| Formula | Space group | System | Theory | Remark | Result |
|---|---|---|---|---|---|
| Ti5VAu2 | P-4m2 | - | DFT (r2SCAN) | - | states at the Fermi level per eV per atom of its element (Ti 3d) 0.72; states at the Fermi level per eV per atom of its element (V 3d) 0.73; states at the Fermi level per eV per atom of its element (Au 5d) 0.082 |
| Pd2PtIn3 | P-3m1 | - | DFT (r2SCAN) | without LO-TO splitting | highest zone-center phonon frequency 152 cm-1 |
| V4Mo3Fe | P4/mmm | - | DFT (r2SCAN) | - | mean Bader charge (V) 0.68 e; mean Bader charge (Mo) -0.66 e; mean Bader charge (Fe) -0.74 e |
| ZrPt$_2$Se$_4$Te$_2$ | P3m1, No. 156 | Zr-site Sc, 1/4 substitution | DFT (PBEsol) | - | density of states within about 0.4 eV of the Fermi level 0.234 states/eV per atom |
| B2 MnPd | Pm$\bar{3}$m, No. 221 | Mn-site Ag, with 12.5% silver | PBEsol+DMFT | not the ground state | largest lasting moment of a d shell in the paramagnet 4.020 μB; largest instantaneous moment of a d shell 4.092 μB |
| BaNbO$_2$N | P4/mmm, No. 123 | - | DFT (r2SCAN) | - | mean Bader charge (Ba) 1.54 e; mean Bader charge (Nb) 2.66 e; mean Bader charge (O) -1.32 e; mean Bader charge (N) -1.57 e |
| ScB$_{12}$ | I$\bar{4}$2m, No. 121 | - | DFT (r2SCAN) | - | bulk modulus 223 GPa |
| AgN₂HO₆ | C2/c | - | r2SCAN+rVV10 | - | mean electron effective mass 6.40 m_e |